At the LAK level, BaIrRhO$_{6}$ [P312] (at p = 2 GPa) shows a calculated band gap of 0.00 eV.
At the TPSS level, HfIr$_{5}$Al$_{4}$ [P4/mmm] shows a density of states within about 0.2 eV of the Fermi level of 0.227 states/eV per atom.
At the DFT-r2SCAN level, LaSi3 [Cmcm] shows a volume of 21.5 Å³ per atom.
According to DFT-r2SCAN, Sn-119 Moessbauer spectrometry of Sc$_{6}$RuSn$_{2}$ [P-62m] has an isomer shift against CaSnO3 or SnO2 (Sn) of 1.77 mm/s, a quadrupole splitting (Sn) of -0.39 mm/s, a field gradient Vzz (Sn) of 4.68 ×10²¹ V/m² and a field gradient's asymmetry (Sn) of 0.00.
According to DFT-r2SCAN, YAsS [I4/mmm] (remark: metallic, and in good metals electrons carry most of the heat) has a bulk over shear modulus of 1.53, a longitudinal sound speed of 5.76 km/s, a transverse sound speed of 3.40 km/s, a mean sound speed of 3.77 km/s, a Debye temperature of 409 K and a minimum lattice thermal conductivity of 0.93 W/(m K).
According to HSE06 with spin–orbit coupling, electrons in BaHfN2 [P4/nmm] has a Seebeck coefficient at 300 K (doping 1e+18 per cm³) of -456 μV/K, a Seebeck coefficient at 300 K (doping 1e+19 per cm³) of -258 μV/K, a Seebeck coefficient at 300 K (doping 1e+20 per cm³) of -75 μV/K and a Seebeck coefficient at 300 K (doping 1e+21 per cm³) of -31 μV/K.
According to r²SCAN+rVV10, Y$_{2}$O$_{3}$ (110) covered by MgAu (110) (remark: this method failed a lab check: work of separation) has a work of separation of 1.16 J/m².
At the DFT-r2SCAN level, Sr$_{4}$InSi$_{3}$ [Pmm2] shows a unscreened plasma energy of free electrons of 2.19 eV, a least unscreened plasma energy over polarisations of 0.40 eV, a lowest plasmon of 11.70 eV, a sunlight absorbed by an opaque piece of 60 %, a daylight through a 10 nm film of 32 % and a width of hyperbolic range of 0.18 eV.
At the PBE0 level, the complex formed by a vacant O site and substitutional Hf on the In site ($\mathrm{Va_{O}}$–$\mathrm{Hf_{In}}$) in IGZO (InGaZnO$_{4}$) [P2/m] (ordered mixed crystal) shows a binding energy (positive if they attract) (Hf_In(+1) + v_O(+2) → Hf_In–v_O(+3)) of -0.44 eV and a binding energy (positive if they attract) (Hf_In(+1) + v_O(0) → Hf_In–v_O(+1)) of -0.34 eV.
At the DFT-r2SCAN level, the complex formed by a vacant O site and substitutional Mg on the Zn site ($\mathrm{Va_{O}}$–$\mathrm{Mg_{Zn}}$) in wurtzite zinc oxide shows a binding energy (positive if they attract) (Mg_Zn(0) + v_O(+2) → Mg_Zn–v_O(+2)) of -0.20 eV and a binding energy (positive if they attract) (Mg_Zn(0) + v_O(0) → Mg_Zn–v_O(0)) of -0.46 eV.
According to DFT-r2SCAN, SrPtP [Pmc2$_{1}$] has a mean Bader basin volume (Sr) of 18.2 Å³, a mean Bader basin volume (Pt) of 25.4 Å³ and a mean Bader basin volume (P) of 21.7 Å³.
At the DFT-r2SCAN level, LaPtCuSn$_{2}$ [P2$_{1}$/m] shows an absorption of a small sphere in water (400 to 700 nm) of 18 μm²/μm³ and an absorption of a small sphere in water (700 to 1350 nm) of 8.0 μm²/μm³.
According to DFT-r2SCAN, EuAlH$_{5}$ [P2$_{1}$2$_{1}$2$_{1}$] has an energy above hull of 0.0 meV/atom, a cohesive energy of 2.90 eV/atom and a density of 4.38 g/cm³.
At the r²SCAN+rVV10 level, C4H7N3O2S [P2/c] shows an electron mass (along b) of 6.0 m_e, an electron mass (at 9° from [101]) of 14 m_e and an electron mass (at 23° from a) of 15 m_e.
At the DFT-r2SCAN level, K$_{2}$PoTeO$_{6}$ [Fm-3m] shows an energy above hull of 0.0 meV/atom, a cohesive energy of 3.74 eV/atom, a density of 6.00 g/cm³ and a formation energy with spin-orbit coupling of -1.337 eV/atom.
At the HSE12 level, inverse Heusler Mn2FeAl [F-43m] shows a calculated band gap of 0.00 eV.
At the r²SCAN+rVV10 level, Ba$_{4}$HfS$_{6}$ [R-3c] shows a vibrational free energy (50 K) of 29 meV/atom, a vibrational free energy (100 K) of 24 meV/atom, a vibrational free energy (200 K) of 3 meV/atom, a vibrational free energy (298 K) of -30 meV/atom, a vibrational free energy (600 K) of -172 meV/atom and a vibrational free energy (1000 K) of -420 meV/atom.
According to r²SCAN+rVV10, PtSeS [C2/m] (for T = 600 K) has a frequency below which heat is carried in 100 nm grains (50%) of 75 cm-1 and a frequency below which heat is carried in 100 nm grains (90%) of 138 cm-1.
At the DFT-r2SCAN level, SrAgAlSn$_{2}$ [I-4m2] shows a colour CIELAB (L*) of 81, a colour CIELAB (a*) of -3, a colour CIELAB (b*) of 2 and a colour CIELAB (C*) of 4.
At the DFT-r2SCAN level, Th$_{4}$Sb$_{3}$Te [Cmmm] shows a bulk modulus of 83 GPa.
At the r²SCAN with HSE06 band edges level, substitutional Mg on the Cu site ($\mathrm{Mg_{Cu}}$) in Cu$_{2}$TiTe$_{3}$ [C2/m] (4i site at (0.05, 0, 0.15), under the growth conditions most favorable for the defect) shows a formation energy with Fermi level in mid gap of 1.04 eV.
At the r²SCAN+rVV10 with HSE06 band edges level, K$_{2}$O (110) grown on Cu$_{3}$NbSe$_{4}$ (110) shows a valence offset (film less substrate) of 1.06 eV and a conduction offset (film less substrate) of 2.12 eV.
At the DFT-r2SCAN level, Rb$_{3}$(CO$_{3}$)F [R-3c] shows an electrons per atom (filled shells, Rb 4p) of 6.0, a band centre from the valence band top (filled shells, Rb 4p) of -9.79 eV, an electrons per atom (filled shells, C 2p) of 1.4, a band centre from the valence band top (filled shells, C 2p) of -5.59 eV, an electrons per atom (filled shells, O 2p) of 4.9 and a band centre from the valence band top (filled shells, O 2p) of -2.74 eV.
According to r²SCAN+rVV10, the (001) surface of BaCdPo2 [Pnma] (remark: perhaps lowered by a distortion) has a surface energy of 0.44 J/m².